HSE predicts that lithium incorporated on the mercury sublattice in cubic ordered Hg₀.₇₅Zn₀.₂₅S (space group P-43m) has a trap level E_t − E_v (+/-) of 0.21 eV and a trap depth E_c − E_t (+/-) of 0.83 eV. HSE gives nitrogen incorporated on the oxygen sublattice in cubic ordered Sr₀.₂₅Ca₀.₇₅O (space group Pm-3m) (site 1b at 0.5 0.5 0.5) a trap level E_t − E_v (+/0) of 0.91 eV, a trap depth E_c − E_t (+/0) of 4.12 eV, a trap level E_t − E_v (0/-) of 2.14 eV and a trap depth E_c − E_t (0/-) of 2.89 eV. HSE gives arsenic incorporated on the germanium sublattice in low-temperature Ru₂Ge₃ (site 8d at 0.07 0.22 0.96) a trap level E_t − E_v (+/0) of 0.87 eV and a trap depth E_c − E_t (+/0) of 0.00 eV. DD-RSH-CAM gives chlorine incorporated on the oxygen sublattice in α-neodymium metaborate (site 8f at 0.2 0.41 0.5) (remark: 4f levels left out) a trap level E_t − E_v (+/-) of 6.37 eV and a trap depth E_c − E_t (+/-) of 3.21 eV. r2SCAN with HSE06 band edges predicts that Ga vacancy in zinc-blende GaAs (space group F-43m) has a trap level E_t − E_v (-/2-) of 0.53 eV, a trap depth E_c − E_t (-/2-) of 0.83 eV, a trap level E_t − E_v (2-/3-) of 0.69 eV and a trap depth E_c − E_t (2-/3-) of 0.66 eV. r2SCAN+rVV10 with HSE06 band edges gives a silicon vacancy in triclinic Tl₂SiS₃ (space group P-1) a trap level E_t − E_v (2-/4-) of 1.65 eV and a trap depth E_c − E_t (2-/4-) of 0.99 eV. r2SCAN with HSE06 band edges predicts that chlorine incorporated on the oxygen sublattice in monoclinic strontium dialuminate (SrAl₄O₇) (space group C2/c) (site 4e at 0 0.47 0.25) (remark: further charges may be stable) has a trap level E_t − E_v (+/-) of 5.40 eV and a trap depth E_c − E_t (+/-) of 0.15 eV. r2SCAN+rVV10 with HSE06 band edges gives the hydrogen interstitial in monoclinic gallium selenide (GaSe) (space group C2/m) a trap level E_t − E_v (+/-) of 1.30 eV and a trap depth E_c − E_t (+/-) of 0.86 eV. DD-RSH-CAM gives Se vacancy in ZnBe3Se4 (space group P-43m) (remark: further charges may be stable) a trap level E_t − E_v (2+/0) of 1.86 eV, a trap depth E_c − E_t (2+/0) of 2.14 eV, a trap level E_t − E_v (0/-) of 3.38 eV, a trap depth E_c − E_t (0/-) of 0.61 eV, a trap level E_t − E_v (-/2-) of 3.71 eV and a trap depth E_c − E_t (-/2-) of 0.29 eV. r2SCAN+rVV10 with HSE06 band edges gives interstitial Pr in PrErH2Cl4 (space group P-6m2) (remark: 4f levels left out) a trap level E_t − E_v (2+/+) of 3.50 eV, a trap depth E_c − E_t (2+/+) of 1.50 eV, a trap level E_t − E_v (+/0) of 4.10 eV and a trap depth E_c − E_t (+/0) of 0.90 eV. r2SCAN+rVV10 with HSE06 band edges predicts that interstitial Te in Cu2SiTe3 (space group Cc) (remark: further charges may be stable) has a trap level E_t − E_v (0/2-) of 0.76 eV and a trap depth E_c − E_t (0/2-) of 0.11 eV. r2SCAN with HSE06 band edges predicts that the hydrogen interstitial in tetragonal TiSrN₂ (space group P4/nmm) has a trap level E_t − E_v (+/0) of 1.95 eV and a trap depth E_c − E_t (+/0) of 0.01 eV. HSE gives the complex formed by a silicon-on-carbon antisite and a carbon self-interstitial in 4H-silicon carbide (remark: Si_C–C_i(+4) has rearranged away from the named sites; Si_C–C_i(+4) may not be converged; Si_C–C_i(+2) has rearranged away from the named sites) a trap level E_t − E_v (4+/2+) of 1.17 eV and a trap depth E_c − E_t (4+/2+) of 1.97 eV. DD-RSH-CAM gives a tellurium vacancy in tetragonal Ga₃CuAs₂Te₂ (space group P-4m2) (remark: further charges may be stable) a trap level E_t − E_v (0/2-) of 0.62 eV and a trap depth E_c − E_t (0/2-) of 0.52 eV. r2SCAN with HSE06 band edges gives carbon incorporated on the nitrogen sublattice in orthorhombic Ca₃AsN a trap level E_t − E_v (0/-) of 0.91 eV and a trap depth E_c − E_t (0/-) of 0.79 eV. HSE predicts that silicon incorporated on the gallium sublattice in tetragonal Ga₃Os (space group P4₂/mnm) (site 8j at 0.35 0.35 0.27) has a trap level E_t − E_v (+/0) of 1.14 eV and a trap depth E_c − E_t (+/0) of 0.01 eV.